First-principles data

r²SCAN predicts that Ba2Au15Sn2 [No. 166] has an ε′(633 nm) of -8.6 and an imaginary permittivity ε″ at 633 nm of 13.
r²SCAN predicts that AgPtAuF6 [No. 163] has a m* of holes parallel to the (001) plane of 3.3 mₑ and a hole effective mass along c of 2.4 mₑ.
HSE06 gives CsCaTmBr6 [P312] (remark: 4f levels left out) a computed energy gap of 6.09 eV.
r²SCAN predicts that Sc2Rh [No. 140] has an interband ε2 at 0.5 eV of 84, an interband ε2 at 0.75 eV of 40, an interband ε2 at 1 eV of 24, an interband ε2 at 1.25 eV of 23, an interband ε2 at 1.5 eV of 18 and an interband ε2 at 2 eV of 15.
r²SCAN predicts that VMoC2 [No. 166] has a maximum local moment m_max of 0.58 μ_B, a μ0M of 0.03 T and an abs((N_↑ − N_↓)/(N_↑ + N_↓)) at EF of 15 %.
r²SCAN predicts that the 99Ru Mössbauer spectrum of V2Ru3Pd3 [Pmmm] has an average isomer shift relative to Ru metal of -0.06 mm/s.
r²SCAN gives Sc5ZrIn6 [No. 71] a shear modulus μ of 45.9 GPa, a Young's modulus (Y) of 115 GPa, a lateral contraction ratio ν of 0.25, a mass density of 6.26 g/cm³, a modulus of hydrostatic compression of 76.1 GPa and a universal anisotropic index of 0.55.
PET-OMat-S (machine-learned potential) predicts that TiVNi2Si4 [No. 123] has a compression modulus of 153 GPa.
r²SCAN gives FeNi3B2 [Fmm2] a plasma energy ħω_p of 4.14 eV, a Fermi velocity vF (rms) of 3.08 ×10⁵ m/s, a ρλ of 10.8 ×10⁻¹⁶ Ω m², a minimum plasma frequency of 3.93 eV, a plasma frequency along the direction where it is highest of 4.46 eV and a ρλ product along the best axis of 8.92 ×10⁻¹⁶ Ω m².
r²SCAN gives gadolinium aluminum garnet (Gd3Al5O12) a mass density of 5.98 g/cm³, a decomposition energy (negative if stable) of -7 meV/atom and a cohesive energy Ec of 6.72 eV/atom. Experiment gives it a density of 5.95 g/cm³ (garnet).
rVV10 predicts that Ca2PbBr6 [No. 12] has a formation enthalpy of -1.95 eV/atom.
r²SCAN predicts that Y3Pd7 [C2/m] has a compression modulus of 122 GPa.
r²SCAN gives ZnBeO2 [No. 122] (remark: without LO-TO splitting) a maximum zone-center phonon frequency (no LO-TO splitting) of 722 1/cm.
r²SCAN predicts that Pd6Cu5Zn [Cmmm] has an optical reflectivity R at 450 nm of 56 %, an optical reflectivity R at 550 nm of 62 %, an optical reflectivity R at 633 nm of 63 % and an optical reflectivity R at 650 nm of 63 %.
HSE06+SOC predicts that the interface of In0.5625Al0.4375Sb with In0.75Al0.25Sb, strained to In0.75Al0.25Sb (001) has a conduction band offset Ec(In0.75Al0.25Sb) − Ec(In0.5625Al0.4375Sb) of -0.199 eV, a valence band offset Ev(In0.5625Al0.4375Sb) − Ev(In0.75Al0.25Sb) of -0.041 eV, a computed energy gap of In0.5625Al0.4375Sb of 0.769 eV and a computed energy gap of In0.75Al0.25Sb of 0.529 eV.
r²SCAN gives Ti6NSe2 [No. 12] a ratio of absorption cross-section to particle volume for a small sphere suspended in water at wavelengths of 400 to 700 nm of 15 μm²/μm³ and a ratio of absorption cross-section to particle volume for a small sphere suspended in water at wavelengths of 700 to 1350 nm of 4.5 μm²/μm³.